formula, symmetry, case, theory, remark, result
Pt7Bi, Fm-3m, -, r2SCAN, -, small-sphere absorption in water over the 400–700 nm range 13 μm²/μm³; small-sphere absorption in water over the 700–1350 nm range 3.6 μm²/μm³
InScLu2N, P4/mmm, -, PET-OMat-S (machine-learned potential), -, cell volume per atom 19.7 Å³ per atom
"non-crystalline Ge–As–Se (23 at.% Ge, 35 at.% As and 42 at.% Se)", -, -, r2SCAN+rVV10, a learned potential made the glass, "constant-volume specific heat (harmonic approximation, 500 K) 0.321 J g⁻¹ K⁻¹; constant-volume specific heat (harmonic approximation, 600 K) 0.323 J g⁻¹ K⁻¹"
Zn3CdO4, Pmn21, "substitutional Li on the Zn site, 4b (0.25 0.34 0.5), allowed μ_i giving the lowest defect E_form", r2SCAN with HSE06 band edges, -, E_form (E_F at midgap) 1.04 eV
NbCuO3 (0 0 1) surface, C2/m, terminated by a half layer of Cu over O, r2SCAN, -, isotropic part of the surface stress tensor (positive for tension) 1.0 N/m
RuNb4 (0 0 1) surface, C2/m, 8.5 Å thin film, r2SCAN, -, electron work function 3.69 eV
AlGa, P-1, -, r2SCAN, -, CIELAB lightness 97; CIE 1976 a* coordinate 0.00; b* value 0.00; CIELAB chroma C* 0.00
Bi2Sr2S5, P-3m1, -, AMSET (on r2SCAN's bands), -, μ_e in the photodiode 11.7 cm2/V·s; μ_p in the photodiode 6.4 cm2/V·s